DFT results

When monoclinic tridymite (SiO2) (No. 9) is calculated with r2SCAN, the static dielectric constant is 3.9. Experiment gives SiO2 (amorphous, fused quartz) a static permittivity of 3.9 (at 1 MHz).
When NiSb2F8 (C2/c) is calculated with r²SCAN+U and HSE06, the static dielectric constant is 6.1.
We ran PBEsol on tetragonal Na2GeMoN4 (No. 82) and found that its static dielectric constant is 13.2.
We ran PBEsol on rhombohedral Y6MoO12 (No. 148) (sheared by +3% between the [11-20] and [1-100] axes) and found that its static dielectric constant is 28.0.
When shcherbinaite (V2O5) is calculated with r²SCAN and r²SCAN+rVV10, the static dielectric constant is 18.1. Experiment gives it a static permittivity of 13.8.
When tetragonal YAgMgF6 (No. 102) is calculated with r2SCAN, the static dielectric constant is 6.7.
We ran r²SCAN and r²SCAN+rVV10 on monoclinic Mg2Cd2TeSe3 (No. 5) and found that its static dielectric constant is 8.3.